When Al6AsP2Sb3 (P31m) is calculated with PBE, the unit-cell volume is 308.2 Å³ and the number of atoms in the cell is 12. When Pt<sub>4</sub>NiPd<sub>3</sub>Au<sub>4</sub>Ga<sub>4</sub> (I4mm, #107) is calculated with HSE12s, the volume of the unit cell (32 atoms) is 481.7 Å³. We ran LDA on potassium rubidium lead oxide (KRbPb<sub>2</sub>O<sub>3</sub>) (R-3m, #166) and found that its unit-cell volume (hexagonal axes, 21 atoms) is 462.9 Å³ and its volume per atom is 22.04 Å³. When intermetallic PdSn<sub>4</sub> (Ccce, #68) is calculated with PET-OMat-S (machine-learned potential), the conventional cell volume (20 atoms) is 498.0 Å³. We ran PBEsol on LaO (lanthanum monoxide) (Fddd, #70) and found that its cell volume V (32 atoms) is 781.8 Å³ and its volume per atom is 24.43 Å³. We ran PET-OMAD-S+D3(BJ) (machine-learned potential) on BiSb<sub>3</sub>Te<sub>6</sub> (Pm, #6) and found that its volume of the conventional unit cell (10 atoms) is 300.9 Å³. When barium hafnium nitride (BaHfN<sub>2</sub>) (R3m, #160) is calculated with PBEsol, the volume of the unit cell (hexagonal axes) is 232.5 Å³ and the number of atoms in the cell is 12. We ran PBEsol on Hf2PtBe3 (P63/mmc) and found that its unit cell volume (12 atoms) is 161.8 Å³. We ran PET-OMat-S (machine-learned potential) on strontium cobalt arsenide (SrCo<sub>2</sub>As<sub>2</sub>) (I4/mmm, #139) and found that its unit cell volume is 183.4 Å³, its number of atoms in the cell is 10 and its volume per atom is 18.34 Å³. When thallium uranium neptunium oxide (Tl<sub>2</sub>U<sub>3</sub>NpO<sub>12</sub>) (R-3m, #166) is calculated with r2SCAN, the unit cell volume (hexagonal axes) is 1082 Å³ and the number of atoms in the cell is 54. When SrCa<sub>3</sub>SiGeO<sub>8</sub> (C2, #5) is calculated with rigid-ion Morse (force field), the conventional cell volume is 402.3 Å³ and the number of formula units Z is 2. When TlFeCl<sub>3</sub>F (Amm2, #38) is calculated with r²SCAN+U+rVV10, the cell volume V is 873.7 Å³, the number of atoms in the cell is 36 and the volume per atom is 24.27 Å³. When Sb<sub>4</sub>SeS<sub>2</sub> (R-3m, #166) is calculated with vdW-DF3-opt1, the conventional cell volume (hexagonal axes) is 552.0 Å³ and the number of atoms in the cell is 21. We ran r2SCAN on Ho<sub>4</sub>BS<sub>3</sub> (Cmmm, #65) and found that its cell volume (16 atoms) is 326.1 Å³ and its volume per atom is 20.38 Å³. We ran rev-vdW-DF2 on titanium molybdenum tantalum telluride (TiMo<sub>2</sub>TaTe<sub>8</sub>) (P-6m2, #187) and found that its cell volume is 312.6 Å³ and its number of formula units Z is 1. When NdGaO3 (Pnma) is calculated with rev-vdW-DF2, the unit-cell volume is 235.2 Å³ and the number of atoms in the cell is 20. When SnZnSSe (P3m1, #156) is calculated with rev-vdW-DF2, the cell volume V (Z = 2) is 207.9 Å³. When ordered Al<sub>0.5</sub>Ga<sub>0.5</sub>As (P1, #1) is calculated with PBEsol+D3, the unit-cell volume is 182.3 Å³ and the number of atoms in the cell is 8. We ran r2SCAN on CaYMg2 (Fm-3m) and found that its cell volume V is 468.2 Å³, its number of formula units Z is 4 and its volume per atom is 29.26 Å³. We ran PBEsol on Cu3Au-type NbIr<sub>3</sub> and found that its volume of the unit cell is 58.40 Å³, its number of atoms in the cell is 4 and its volume per atom is 14.60 Å³. When Cs<sub>2</sub>PbClI<sub>2</sub>Br<sub>3</sub> (Fmm2, #42) is calculated with PET-OMat-S (machine-learned potential), the unit cell volume (36 atoms) is 1532 Å³. When LiCNS (P6<sub>3</sub>mc, #186) is calculated with PBE, the cell volume (Z = 2) is 171.0 Å³. When magnesium cadmium zinc oxide (Mg<sub>2</sub>Cd<sub>3</sub>ZnO<sub>6</sub>) (C2, #5) is calculated with mBEEF, the volume of the unit cell is 413.4 Å³ and the number of atoms in the cell is 24. When intermetallic Sr<sub>2</sub>Mg<sub>12</sub>Ag<sub>7</sub> (P-6, #174) is calculated with r2SCAN, the unit cell volume (21 atoms) is 473.8 Å³.